First-principles data

Compound, Symmetry, System, Functional, Electronic heat capacity coefficient γ [mJ/(mol K²)]
PdFeS2, "P-6m2, No. 187", "under uniaxial strain of -3% in the [0001] direction, other dimensions fixed", PBEsol+DMFT, 10.244
PtAuWV, "Pmmm, No. 47", -, PBEsol+DMFT, 9.352
FeCaPN, "P4/nmm, No. 129", -, PBEsol+DMFT, 1.524
TlMoOF2, "P4/mmm, No. 123", Pmmm ordered phase, PBEsol+DMFT, 32.505